{"formula": "tetragonal C37H28O4", "sg": "I-4, No. 82", "xc": "r²SCAN+rVV10 shifted to the HSE06 gap", "refractive index in the long-wavelength limit": 1.79, "ε_inf": 3.20, "n(589 nm)": 1.85, "birefringence Δn at long wavelengths": 0.108, "refractive-index anisotropy at 589 nm": 0.121, "Abbe value": 16}
{"formula": "tetragonal HfCoPt2", "sg": "P4/mmm, No. 123", "xc": "r2SCAN", "G [GPa]": 115, "Young's modulus E [GPa]": 294}
{"formula": "rhombohedral PrAuO3", "sg": "R-3c, No. 167", "case": "same cell size and shape as PrCuO3", "xc": "SOGGA", "magnetization M [μB per atom]": 0.4}
{"formula": "hexagonal Mg2LaHgP3", "sg": "P6_3/mmc, No. 194", "case": "uniaxial strain ∥ [11-20]: +2.4%, transverse dimensions constant", "xc": "LDA", "strain energy per atom [meV atom⁻¹]": 4.557, "uniaxial stress (tension positive) [GPa]": 2.847}
{"formula": "monoclinic TlCrS2", "sg": "P2_1/m, No. 11", "xc": "r2SCAN", "electron occupation of the 6s subshell per thallium atom": 1.7, "centre of gravity of the occupied Tl 6s states with respect to the top of the valence band [eV]": -5.03, "electron occupation of the 6p subshell per thallium atom": 1.1, "electron occupation of the 3d subshell per chromium atom": 4.7, "centre of gravity of the occupied Cr 3d states with respect to the top of the valence band [eV]": -2.16, "electron occupation of the 3p subshell per sulfur atom": 4.7}
{"formula": "triclinic InPSe3S", "sg": "P1, No. 1", "case": "at 600 kelvin", "xc": "r²SCAN+rVV10", "lattice thermal conductivity κL in the a direction [W/m-K]": 1.0, "κL along b [W/m-K]": 0.99, "lattice thermal conductivity κl in the c direction [W/m-K]": 1.1}
{"formula": "Mo2Al13", "sg": "P-1", "xc": "r2SCAN", "atomic volume [Å^3/atom]": 16}
{"formula": "orthorhombic ordered V3Sn0.75Ge0.25", "sg": "Pmmm, No. 47", "xc": "r2SCAN", "nearest-neighbour spacing d(V–V) [Å]": 2.28, "first-neighbor distance r(V–Ge) [Å]": 2.62, "first-neighbor distance r(V–Sn) [Å]": 2.75}
{"formula": "tetragonal HfRu2P2", "sg": "I4/mmm, No. 139", "xc": "PET-MAD-S 1.6 (machine-learned potential)", "softest optical mode frequency at q = 0 (negative if unstable) [cm⁻¹]": 80.08}
{"formula": "monoclinic In3GaTeSe2S", "sg": "Pm, No. 6", "xc": "PBEsol", "remark": "doubtful: it relaxed to a cell whose proportions differ from the given one's by over 8%", "effective mass of electrons [m_e]": 0.29}
{"formula": "orthorhombic ScNbO4", "sg": "Cmc2_1, No. 36", "case": "+0.8% (001) biaxial strain", "xc": "r2SCAN", "strain energy per atom [meV atom⁻¹]": 1.386, "avg. in-plane stress (+ = tension) [GPa]": 2.166}
{"formula": "monoclinic PbGeBr4", "sg": "P2/m, No. 10", "xc": "rVV10", "atomic volume [Å^3/atom]": 33}
{"formula": "tetragonal Pb5SSe2Te2 (010) surface", "sg": "I4mm, No. 107", "case": "t_film = 9.3 Å", "xc": "HSE06", "CBM depth below vacuum [eV]": 3.6}
{"formula": "tetragonal AgCd2AlS4 (110) surface", "sg": "I-42m, No. 121", "xc": "r2SCAN", "surface energy σ [J/m2]": 0.5}
{"formula": "monoclinic KBaBiPoO6", "sg": "P2_1/m, No. 11", "xc": "r2SCAN", "opaque-surface solar absorptance α_sol [%]": 70, "T_lum (film thickness 10 nm) [%]": 77, "hyperbolic bandwidth [eV]": 0.00, "mean imaginary dielectric constant ε₂ due to interband transitions at wavelengths of 800 to 2500 nm": 12}
{"formula": "tetragonal Co4Cu3", "sg": "I4/mmm, No. 139", "xc": "MACE-MPA-0 (machine-learned potential)", "incompressibility [GPa]": 152}